DFT results

compound	symmetry	functional	energy above hull (E_hull) [meV atom⁻¹]	cohesive energy (E_coh) [eV/atom]	density of states at the Fermi level [per eV per atom]	γ_bare [mJ/(mol K²)]	calculated density [g/cc]
AlB4CrMn2	Pmmm	r2SCAN meta-GGA	0.0	5.18	0.32	6.08	5.36